Simulation summary

At the r2SCAN+U level, a statistically disordered mixed crystal of LaTi$_{0.125}$V$_{0.875}$O$_3$ (Pnma) shows a mixing enthalpy ΔH$_{mix}$ of -3.7 meV/atom, a mixing enthalpy interaction parameter of -0.167 eV per shared site, a crystallographic density D$_x$ of 6.45 g/cm3 and a volume expansion relative to Vegard's rule of 0.2 %.